{"compound": "Rb3NaMn2O8", "space_group": "P-3m1, no. 164", "method": "r2SCAN+U shifted to the HSE06 gap", "theoretical excess of the optical onset over the energy gap [eV]": 0.17, "E_onset (direct absorption, α = 10/μm) [eV]": 3.66, "direct optical absorption coefficient α at λ = 589 nm [per μm]": 5.4, "ideal PCE at 0.5 μm absorber thickness (direct transitions only) [%]": 13.8}
{"compound": "Ba4AsPO", "space_group": "Cmcm", "method": "r2SCAN+rVV10 shifted to the HSE06 gap", "theoretical excess of the optical onset over the energy gap [eV]": 0.03, "E_onset (direct absorption, α = 10/μm) [eV]": 2.41, "direct optical absorption coefficient α at λ = 589 nm [per μm]": 7.7, "ideal PCE at 0.5 μm absorber thickness (direct transitions only) [%]": 31.3}
{"compound": "Ra3Bi2O6", "space_group": "I4/mmm, no. 139", "method": "r2SCAN shifted to the HSE06 gap", "theoretical excess of the optical onset over the energy gap [eV]": 0.58, "E_onset (direct absorption, α = 10/μm) [eV]": 2.92, "direct optical absorption coefficient α at λ = 589 nm [per μm]": 4.1, "ideal PCE at 0.5 μm absorber thickness (direct transitions only) [%]": 15.8}